Calculated properties

Task: estimate the r2SCAN meta-GGA result for Ba6Sr12Ca [R-3, #148].
Answer: E above hull 55 meV per atom, energy of cohesion 1.84 eV atom⁻¹, DOS(E_F) 0.92 per eV per atom, unrenormalized Sommerfeld coefficient γ_0 41.0 mJ/(mol K²) and calculated density 2.74 g/cm3